{"compound": "trigonal Al4Se3S", "space_group": "P3m1", "method": "rev-vdW-DF2", "unit cell volume [Å³]": 389.9, "number of atoms in the cell": 16}
{"compound": "WC-type molybdenum monocarbide", "method": "TM", "unit cell volume [Å³]": 20.56, "number of formula units Z": 1}